Computed values

Cd3SnTe4 (cadmium tin telluride) (P4/mmm) was studied in PET-OMAD-S (machine-learned potential), where its softest optical mode frequency at q = 0 (negative if unstable) equals 18.75 cm-1, its linear CTE α_avg (300 K) equals 19.86 10⁻⁶/K, its linear thermal expansion coefficient perpendicular to the c axis at room temperature equals 19.87 10⁻⁶/K, its c-axis coefficient of thermal expansion (CTE) at room temperature equals 19.85 10⁻⁶/K, its mode-averaged Grüneisen parameter at room temperature equals 1.990 and its CP(T = 300 K) equals 203.84 J/(mol K).
the Ni-Cu-Al compound NiCuAl (P3m1) was studied in PET-OMAD-S (machine-learned potential), where its entropy (298.15 K) equals 86.13 J/(mol K).
the Ce-Ni-Al compound CeNiAl2 (Cmcm) was studied in PBEsol, quasi-harmonic to first order, at constant pressure, where its constant-pressure heat capacity at room temperature calculated with PBEsol equals 96.8 J/(mol K).
BaSmFe2O5 (P4/mmm) was studied in PBEsol, harmonic, at constant volume, where its vibrational heat capacity at 298 K from PBEsol harmonic phonon calculations equals 191.7 J/(mol K).
Zr3Ru3As2P (P-62m) was studied in a learned potential, harmonic, on a structure that the potential relaxed and DFT didn't, where its ω_upper/ω_lower of the lowest phonon gap (MLIP, 1 if none) equals 1.09, its ZPE (MLIP) equals 35.6 meV atom⁻¹ and its MLIP vibrational entropy S_vib at 298 K equals 272.7 J/(mol K).
Within GGA-PBEsol, ZrCu2Zn (Fm-3m) is found to have a softest optical mode frequency at q = 0 (negative if unstable) of 136.9 cm-1, a linear CTE α_avg (300 K) of 12.68 10⁻⁶/K, a mode-averaged Grüneisen parameter at room temperature of 1.901, a CP(T = 300 K) of 98.16 J/(mol K) and an entropy (298.15 K) of 143.72 J/(mol K).
Ho5O7Cl (R-3m) was studied in a learned potential, harmonic, on a structure that the potential relaxed and DFT didn't, where its ω_upper/ω_lower of the lowest phonon gap (MLIP, 1 if none) equals 1.04, its ZPE (MLIP) equals 53.7 meV atom⁻¹ and its MLIP vibrational entropy S_vib at 298 K equals 320 J/(mol K).
Hf2TaC3 (hafnium tantalum carbide) (P-3m1) was studied in GGA-PBEsol, where its entropy (298.15 K) equals 118.56 J/(mol K).
Within GGA-PBEsol, palladium silicide (Pd2Si) (Fm-3m) is found to have a softest optical mode frequency at q = 0 (negative if unstable) of 192.7 cm-1, a linear CTE α_avg (300 K) of 9.266 10⁻⁶/K, a mode-averaged Grüneisen parameter at room temperature of 1.990, a CP(T = 300 K) of 70.53 J/(mol K) and an entropy (298.15 K) of 90.87 J/(mol K). In experiments on Pd2Si (P-62m), the linear thermal expansion coefficient is 15.5 10⁻⁶/K.
Within PET-OMAD-S (machine-learned potential), AgAl (P63/mmc) is found to have a softest optical mode frequency at q = 0 (negative if unstable) of 48.37 cm-1, a linear CTE α_avg (300 K) of 4.517 10⁻⁶/K, a linear thermal expansion coefficient perpendicular to the c axis at room temperature of 4.315 10⁻⁶/K, a c-axis coefficient of thermal expansion (CTE) at room temperature of 4.921 10⁻⁶/K, a mode-averaged Grüneisen parameter at room temperature of 0.627 and a CP(T = 300 K) of 47.18 J/(mol K).
Within PBEsol, harmonic, at constant volume, Rh2BeGe (rhodium beryllium germanide) (Fm-3m) is found to have a vibrational heat capacity at 298 K from PBEsol harmonic phonon calculations of 90.8 J/(mol K).
Within PBEsol, harmonic, Gd2CuCoO6 (gadolinium copper cobalt oxide) (R-3) is found to have a ratio of upper to lower edge frequency of the lowest phonon band gap (PBEsol, 1 if no gap) of 1.11, an E_ZPE from PBEsol phonons of 56.7 meV atom⁻¹ and a vibrational entropy at 298 K (PBEsol) of 237 J/(mol K).
layered lithium niobite (LiNbO2) was studied in PET-OMAD-S (machine-learned potential), where its softest optical mode frequency at q = 0 (negative if unstable) equals 68.58 cm-1, its linear CTE α_avg (300 K) equals 12.94 10⁻⁶/K, its linear thermal expansion coefficient perpendicular to the c axis at room temperature equals 8.378 10⁻⁶/K, its c-axis coefficient of thermal expansion (CTE) at room temperature equals 22.06 10⁻⁶/K, its mode-averaged Grüneisen parameter at room temperature equals 1.692 and its CP(T = 300 K) equals 76.72 J/(mol K).
Within PET-OMAD-S (machine-learned potential), rock-salt KBr (Fm-3m) is found to have a linear CTE α_avg (300 K) of 42.92 10⁻⁶/K, a mode-averaged Grüneisen parameter at room temperature of 1.656, a CP(T = 300 K) of 52.24 J/(mol K) and an entropy (298.15 K) of 97.82 J/(mol K). In experiments on KBr (Fm-3m), the linear thermal expansion coefficient is 38.5 10⁻⁶/K (cubic, 300 K), the Grüneisen parameter is 1.47 (high-temperature harmonic limit, corrected to fixed volume, thermal expansion and bulk modulus), the heat capacity is 52.189 J/(mol K) (298.15 K, from polynomial fit to data) and the standard entropy is 95.9 J/(mol K) (cubic, 298 K).
Within a learned potential, harmonic, on a structure that the potential relaxed and DFT didn't, Li2WO4 (P21/c) is found to have an ω_upper/ω_lower of the lowest phonon gap (MLIP, 1 if none) of 1.1, a ZPE (MLIP) of 75.5 meV atom⁻¹ and a MLIP vibrational entropy S_vib at 298 K of 119.7 J/(mol K). Measurements on Li2WO4 (hexagonal, R-3) find a standard entropy of 113 J/(mol K) (298 K).
Within r2SCAN, harmonic, at constant volume, YScO3 (Pnma) is found to have a r²SCAN-calculated harmonic lattice heat capacity Cv at 298 K of 98.0 J/(mol K).